{"formula": "monoclinic Bi3InS6", "sg": "P2_1/m", "xc": "r2SCAN+rVV10 shifted to the HSE06 gap", "RI (long-wavelength limit)": 3.19, "high-frequency dielectric constant ε∞": 10.2, "index of refraction at 589 nm": 3.67, "long-wavelength birefringence": 0.253, "double refraction for 589 nm light": 0.442, "direct absorption edge (α = 1 μm⁻¹) [eV]": 1.68}
{"formula": "rhombohedral CsCrSe2", "sg": "R-3m", "case": "(11-20) face, film thickness 9.6 Å", "xc": "HISS", "surface electron affinity χ [eV]": 2.60}
{"formula": "CdI2-type PdTe2 (0001) deposited on hexagonal YGa2 (11-20)", "xc": "r2SCAN+rVV10", "interface separation energy [J/m^2]": 1.73, "minimum distance across the interface d_min [angstrom]": 2.60, "contact potential [eV]": 0.43}
{"formula": "Sn–Ge–Se glass (10 at.% Sn, 18 at.% Ge and 72 at.% Se)", "xc": "r2SCAN with HSE06's shift", "remark": "a learned potential made the glass; this method failed a lab check: Tauc gap, between like materials", "theoretical optical gap E_opt from Tauc extrapolation [eV]": 1.486}